DFT results

RhPbSrO4 [I4mm] by MACE-MPA-0 (machine-learned potential) → unit-cell volume (Z = 2) 201.5 Å³
IrCo3Ti4La2 [Amm2] by r2SCAN → unit-cell volume (Z = 2) 364.7 Å³
orthorhombic Cu2GeSe3 by PBE → unit-cell volume 268.3 Å³, number of atoms in the cell 12
ScYTe3 [P2_1/m] by PBEsol → unit-cell volume 314.0 Å³, number of formula units Z 2
CsLu(CO3)2 [P-4m2] by HSE06 → unit-cell volume 179.6 Å³, number of atoms in the cell 10
TiWBa2O6 [Fm-3m] by HISS → unit-cell volume (Z = 4) 509.5 Å³
MnBaF5 [P2_12_12_1] by r2SCAN+U → unit-cell volume 398.2 Å³, number of formula units Z 4
TiO2 [P1] by PW91 → unit-cell volume (Z = 4) 297.0 Å³